formula, symmetry, system, method, E_form at the VBM (q = +1) [eV], E_form at the VBM (q = 0) [eV], E_form at the VBM (q = -1) [eV]
K₃B₆O₁₀Br, "R3m, no. 160", "Ba dopant on a K site (Ba_K), at the chemical potential limit most favorable to the defect", r²SCAN with HSE06 band edges, -3.34, 2.18, 8.59